Calculated properties

1. TiNb₅C₆ (C2/m): DFT (r2SCAN) unit cell volume 265.7 Å³, number of atoms in the cell 24, volume per atom 11.07 Å³
2. Mg6PbO8 (Fm-3m): DFT (r2SCAN) unit cell volume 639.4 Å³, number of formula units Z 4
3. AlIn₃O₄F₄ (P3m1): HISS+SOC unit cell volume 168.7 Å³, number of atoms in the cell 12, volume per atom 14.06 Å³
4. CuInS₂ (P3m1): DFT (PBE) unit cell volume 87.89 Å³, number of formula units Z 1
5. PuNTe (P4/nmm): r2SCAN+D3(BJ) unit cell volume 115.0 Å³, number of atoms in the cell 6
6. CuNiO₂ (I4₁22): PET-MAD-S 1.6 (machine-learned potential) unit cell volume 162.5 Å³, number of formula units Z 4
7. BeGePAs (I2₁2₁2₁): optPBE-vdW unit cell volume (Z = 4) 307.9 Å³
8. AsGaSe₂Te (R3m): PBE+D3(BJ) unit cell volume (hexagonal axes) 353.1 Å³, number of formula units Z 3
9. Ta4Nb5 (I4/mmm): DFT (r2SCAN) unit cell volume (Z = 2) 324.5 Å³
10. Ga4Ge2TeSe (I-4): PBEsol+D3 unit cell volume 394.4 Å³, number of atoms in the cell 16, volume per atom 24.65 Å³
11. Hf2Ti4SiGeO16 (I222): DFT (PBE) unit cell volume 572.4 Å³, number of formula units Z 2
12. Ca₄As₂ClI (R3̄m): hybrid DFT (HSE06) unit cell volume (hexagonal axes, 24 atoms) 699.0 Å³, volume per atom 29.13 Å³
13. Li₄TaCu₃P₄ (P4̄3m): r2SCAN+rVV10 unit cell volume 183.1 Å³, number of formula units Z 1
14. CsCl-type ZrRu: r2SCANh unit cell volume (2 atoms) 34.48 Å³, volume per atom 17.24 Å³
15. Nb₂Co₂SiGe (P4̄m2): DFT (PBEsol) unit cell volume 88.08 Å³, number of atoms in the cell 6, volume per atom 14.68 Å³
16. Pb₂SnSe₂Te (I4/mmm): DFT (LDA) unit cell volume 337.9 Å³, number of formula units Z 2
17. wurtzite HgTe: Stillinger-Weber (force field) unit cell volume 134.8 Å³, number of atoms in the cell 4
18. ScZr2N2 (R-3m): DFT (r2SCAN) unit cell volume (hexagonal axes) 214.7 Å³, number of atoms in the cell 15
19. InGaPAs (R3m): PET-OMat-S (machine-learned potential) unit cell volume (hexagonal axes) 302.4 Å³, number of formula units Z 3, volume per atom 25.20 Å³
20. BaPtZn₃ (Pm3̄m): DFT (r2SCAN) unit cell volume (Z = 1) 116.9 Å³
21. Sc2O2Se (P63/mmc): DFT (r2SCAN) unit cell volume (Z = 2) 143.0 Å³
22. AuPCl₄ (P2₁/c): r2SCAN+rVV10 unit cell volume 622.6 Å³, number of atoms in the cell 24
23. ordered Mg₀.₃₇₅Zn₀.₆₂₅O (P3m1): SevenNet-0 (machine-learned potential) unit cell volume (16 atoms) 197.4 Å³
24. BaYLiAg (I4/mmm): SCAN+rVV10 unit cell volume (Z = 4) 462.0 Å³